1. Pt4CuGaGe (P4/mmm): a learned potential, harmonic, at constant volume, on a structure that the potential relaxed and DFT didn't harmonic phonon heat capacity at 298 K calculated with a machine-learned potential 166.6 J/(mol K)
2. Cs2TlIrBr6 (Fm-3m), element: Cs: r2SCAN, harmonic upper-to-lower edge frequency ratio of the lowest phonon band gap (r2SCAN, 1 if no gap) 1.09, zero-point energy (r2SCAN) 16.1 meV/atom, vibrational entropy S_vib at 298 K (r2SCAN) 540 J/(mol K), average vibrational frequency of Cs (r2SCAN) 38 cm-1, average force constant of the Cs atoms from the r2SCAN meta-GGA 12 N/m, 1D u_rms(Cs) at 0 K (r2SCAN) 0.0597 Å